{"compound": "K2SnS3", "space_group": "P-1", "method": "r2SCAN", "net magnetization [Bohr magnetons per atom]": 0.00}
{"compound": "AgCu2PS4", "space_group": "Pmn21", "method": "r2SCAN", "net magnetization [Bohr magnetons per atom]": 0.00}
{"compound": "Li2Pd5Te", "space_group": "I4/mmm", "method": "r2SCAN", "net magnetization [Bohr magnetons per atom]": 0.00}
{"compound": "CsTiI3", "space_group": "P63/mmc", "system": "+2% biaxial strain in the (10-10) plane", "method": "HSE06", "net magnetization [Bohr magnetons per atom]": 0.40}